First-principles data

## SrMg2F6 in P-31m, (11-20) slab, film 10.5 angstroms in thickness
HSEsol results
surface ionisation energy: 9.96 eV

## SrCaZnAs2 in Cmc2_1
r2SCAN meta-GGA results
remark: signs depend on the cell's orientation
second-order non-linear optical coefficient d33: 15.5 pm/V
second-order non-linear optical coefficient d32: 6.05 pm/V
second-order non-linear optical coefficient d31: 0.07 pm/V

## ordered In0.75Ga0.25Se in P3m1
r2SCAN+D3(BJ) results
lattice parameter a: 3.951 angstrom
lattice parameter c: 16.72 angstrom
density: 5.363 g/cc
avg. NN distance r_NN: 2.600 angstrom
shortest Se nearest-neighbour distance: 2.522 angstrom
longest Se bond length in the first coordination shell: 2.628 angstrom

## hexagonal Pt2Si3(0001)/zircon-type ZrSiO4(100)
r2SCAN+rVV10 results
shortest nearest-neighbour distance across the interface: 1.76 angstrom
interface dipole potential: 0.40 eV

## Al8C3N4 in R-3m, dilute Y substituting for Al
r2SCAN meta-GGA results
ΔH_sol at saturation: 1.74 eV
ΔV: 12.8 Å³ per solute atom

## Sr2VCl6 in P2_1/c
r2SCAN+U+rVV10 results
V magnetic moment: 2.46 μB

## NbCoNiZn in F-43m
r2SCAN meta-GGA results
average spin moment per Co atom including induced moments: 1.99 μB

## C6H10N6O4 in P-1
r2SCAN+rVV10 results
energy above the hull (EAH): 60 meV per atom
cohesive energy of the solid: 4.74 eV/atom
density: 1.74 g/cc